r2SCAN meta-GGA gives orthorhombic K$_{2}$Ti$_{2}$O$_{5}$ (potassium dititanate) [Pbam] a bulk modulus of 87 GPa.